First-principles data

Crystal  Symmetry  System  Functional  Remark  Result
Pd$_{3}$Rh$_{2}$Sc$_{4}$  P$\bar{3}$m1  -  r²SCAN  metallic, and in good metals electrons carry most of the heat  Pugh ratio (K/G) 4.33; longitudinal speed of sound 4.75 km/s; shear-wave speed c$_{s}$ 1.99 km/s; Debye sound velocity v$_{D}$ 2.26 km/s; Debye temperature T$_{D}$ 262 K; minimum lattice thermal conductivity κ$_{min}$ 0.74 W m-1 K-1
CdAg$_{2}$SiSe$_{2}$S$_{2}$  C2  fluorine incorporated on the selenium sublattice (FSe)  r2SCAN with HSE06 band edges  -  transition level ε(+/-) measured from the VBM 1.24 eV; transition level ε(+/-) measured down from the CBM 0.48 eV
Ni$_{5}$SbTe$_{2}$  I4/mmm  at 4 gigapascals  PBEsol+DMFT  -  largest local d moment surviving at long times in the paramagnet 0.085 μ_B; largest equal-time local magnetic moment of any d shell 0.974 μ_B; quasiparticle mass enhancement 1.353
AgCuF4  C2/c  -  r²SCAN  -  bulk elastic modulus 61 GPa
Cu$_{2}$Rb$_{3}$CsAs$_{2}$  Pm  -  r2SCAN+rVV10  -  elastic constant C$_{11}$ 34.9 GPa; elastic constant C$_{12}$ 11.7 GPa; elastic constant C$_{13}$ 22.3 GPa; elastic constant C$_{22}$ 30.6 GPa; elastic constant C$_{23}$ 18.3 GPa; elastic constant C$_{33}$ 27.7 GPa
In$_{3}$AsS$_{3}$  P2$_{1}$/m  -  PET-MAD-S 1.6 (machine-learned potential)  -  heat of formation -0.52 eV/atom
FeLi$_{15}$O$_{7}$N  Cm  -  r²SCAN  -  heat of formation -1.61 eV/atom
Fr$_{2}$SiP$_{2}$  Ibam  -  r2SCAN+rVV10  -  Si–P nearest-neighbor distance 2.28 Å; Fr–P nearest-neighbor distance 3.53 Å
V$_{2}$CoMg$_{2}$O$_{8}$  Cmce  evaluated at temperature T = 600 K  r2SCAN+U  -  third- to second-order force ratio F$_{3}$/F$_{2}$ in percent at classical thermal displacements 21; percentage share of four-phonon interactions in the scattering of heat-conducting phonons 8; tunnelling contribution as a percentage of thermal conductivity 19
In$_{5}$Sr$_{3}$  Cmcm  -  r2SCAN + SOC  The undoped crystal's own electrons and holes change the coefficient by 10 μV/K or more up to 10²¹ per cm³ at 300 K, up to 10²¹ at 600 K and up to 10²¹ at 900 K, and the second set's often at heavier doping and lower temperature too. Those values hang on the overlap, and on giving electrons and holes the same relaxation time. r2SCAN can close a real gap. HSE06 gives these bands no gap  undoped electrical conductivity over relaxation time along the a axis at 300 K 230 ×10¹⁸ per Ω m s; undoped electrical conductivity over relaxation time along the a axis at 600 K 220 ×10¹⁸ per Ω m s; undoped electrical conductivity over relaxation time along the a axis at 900 K 220 ×10¹⁸ per Ω m s; ratio of b-axis electrical conductivity to relaxation time at 300 K without doping 65 ×10¹⁸ per Ω m s; ratio of b-axis electrical conductivity to relaxation time at 600 K without doping 66 ×10¹⁸ per Ω m s; ratio of b-axis electrical conductivity to relaxation time at 900 K without doping 66 ×10¹⁸ per Ω m s
CdNi$_{4}$Ho  F$\bar{4}$3m  -  r²SCAN  -  site-projected moment m(Ho), neglecting 4f moments -0.04 μ_B; site-projected moment m(Ni), neglecting 4f moments 0.20 μ_B
ordered Ba$_{0.25}$Ca$_{0.75}$O$_{3}$  C2  -  r²SCAN  doubtful: two programs disagree under PBEsol  electron effective mass m* 2.67 m_e
U$_{2}$N$_{2}$Se  P$\bar{3}$m1  -  r²SCAN  -  PDOS(E$_{F}$) of uranium 6d orbitals per eV per atom of U 0.13; PDOS(E$_{F}$) of uranium 5f orbitals per eV per atom of U 1.72; PDOS(E$_{F}$) of nitrogen 2p orbitals per eV per atom of N 0.032; PDOS(E$_{F}$) of selenium 4p orbitals per eV per atom of Se 0.082
Ir$_{7}$Cu  Fm$\bar{3}$m  (001) biaxial strain, ε = -3%  DFT-LDA  doubtful: the average over energy may be far from the value at the Fermi level itself, and can even change the other way  density of states within about 0.2 eV of the Fermi energy 1.219 states/eV per atom
Mn$_{2}$BaSb$_{2}$  I4/mmm  +1% [100] uniaxial strain  GGA-PBEsol  not the ground state  average volume per atom 24.8 A^3/atom
V$_{5}$Ti  P$\bar{1}$  -  r²SCAN  -  heat of formation 0.03 eV/atom
C$_{10}$H$_{18}$BaN$_{2}$O$_{18}$  C2/m  -  r2SCAN+rVV10  -  Ba-site V$_{zz}$ 11.1 ×10²¹ V/m²; asymmetry parameter of the electric field gradient at Ba 1; magnitude of the Ba quadrupole coupling constant 63.2 MHz; highest nuclear quadrupole resonance frequency of barium 36.5 MHz; N-site V$_{zz}$ 2.75 ×10²¹ V/m²; asymmetry parameter of the electric field gradient at N 0.00
a-Si$_{0.75}$B$_{0.25}$O$_{0.8}$N$_{0.71}$  -  -  r2SCAN+rVV10  a learned potential made the glass  harmonic phonon specific heat at 500 K 1.01 kJ/(kg K); harmonic phonon specific heat at 600 K 1.09 kJ/(kg K)
TcNa$_{2}$Cl$_{2}$F$_{4}$  C2/m  -  r²SCAN  -  valence band effective density of states N$_{v}$ at 300 K 1.1e+20 per cm³; E(VB) − E(VB−1) in the spin channel of the valence-band maximum 0.24 eV; magnitude of the VBM offset between spin channels 0.86 eV
EuRbSiS$_{4}$  P2$_{1}$2$_{1}$2$_{1}$  evaluated at temperature T = 600 K  r2SCAN+rVV10  -  phonon thermal conductivity 0.45 W m-1 K-1; monoisotopic lattice thermal conductivity 0.46 W m-1 K-1; lattice thermal conductivity at a grain size of 100 nm 0.41 W m-1 K-1; thermal diffusivity due to phonons 0.30 mm²/s; C$_{V}$ 1.54 MJ/(m³ K); heat-capacity-weighted anharmonic phonon linewidth as a percentage of frequency 6.2
V$_{4}$Zr$_{4}$SiGe$_{3}$  I4mm  -  GGA-PBEsol  -  single-crystal elastic constant C33 319.8 GPa; single-crystal elastic constant C44 102.5 GPa; Poisson's ratio (Voigt–Reuss–Hill average) 0.305; v$_{L}$ (polycrystal) 6.129 km/s; transverse sound velocity v$_{t}$ of the polycrystalline aggregate 3.244 km/s; Debye characteristic temperature from elastic data 425.7 K
ThPoS  Pnma  -  r2SCAN+rVV10  -  electron DOS effective mass 1.2 m_e; effective DOS N$_{c}$ (T = 300 K) 3.3e+19 per cm³; energy offset of the second conduction band from the first 0.51 eV; effective mass of holes 0.44 m_e; hole density-of-states effective mass 0.49 m_e; valence band effective density of states N$_{v}$ at 300 K 8.5e+18 per cm³
V$_{2}$Ti$_{3}$Ge$_{3}$  P6$_{3}$/mcm  -  r²SCAN  -  bulk elastic modulus 145 GPa
V/AlGaSb$_{2}$ (001) contact  -  -  r2SCAN with HSE06 band edges  this method failed a lab check: a barrier's change between two contacts on one III–V crystal; this method failed a lab check: a barrier's change between two nitrides or other such compounds on Si or Ge  n-type barrier height 0.51 eV; p-type barrier height 0.33 eV
Ga$_{2}$Pt$_{3}$Mg  P6/mmm  -  r²SCAN  -  bulk elastic modulus 151 GPa
defect chalcopyrite Al$_{2}$ZnTe$_{4}$  -  -  r2SCAN+rVV10 and r2SCAN  -  maximum thickness-shear electromechanical coupling coefficient k² 0.2 %; thin-film piezo coefficient e31f (max.) 0.08 C/m2; energy-harvesting figure of merit FOM_max 0.1 GPa
VSn4  Im-3m  -  r²SCAN  -  magnitude of the spin contribution to the vanadium magnetic moment in the presence of SOC 2.01 μ_B
BaZrN2  P4/nmm  -  r²SCAN  -  average linear thermal expansion coefficient at 300 K 7.8 ppm/K; linear thermal expansivity α averaged over the range 300–1000 K 8.7 ppm/K; mean linear CTE at 300 K (full QHA) 8.1 ppm/K; thermodynamic Gruneisen parameter (300 K) 1.31; thermal pressure slope α$_{V}$·K$_{T}$ at 300 K 2.4 MPa/K; zero-point volume expansion 0.47 % of volume
Tl3ScSb2Se6  C2/m  -  r2SCAN+rVV10  -  electron effective mass m* 0.27 m_e
monoclinic Cu$_{2}$SiS$_{3}$  -  -  r²SCAN  -  elastic constant C$_{11}$ 140 GPa; elastic constant C$_{12}$ 62.9 GPa; elastic constant C$_{13}$ 51.3 GPa; elastic constant C$_{22}$ 141 GPa; elastic constant C$_{23}$ 52.2 GPa; elastic constant C$_{33}$ 168 GPa
NdO$_{2}$H$_{2}$Cl  P2$_{1}$/m  -  r²SCAN  -  electron occupation of the 3p subshell per chlorine atom 5.5; VBM-referenced center of mass of the occupied Cl 3p partial DOS -1.44 eV
Zr6FeRu5  Immm  -  r²SCAN  -  electron occupation of the 4d subshell per zirconium atom 2.9; centre of gravity of the occupied Zr 4d states with respect to the Fermi energy -2.76 eV; electron occupation of the 3d subshell per iron atom 6.9; centre of gravity of the occupied Fe 3d states with respect to the Fermi energy -1.65 eV; electron occupation of the 4d subshell per ruthenium atom 7.4; centre of gravity of the occupied Ru 4d states with respect to the Fermi energy -2.74 eV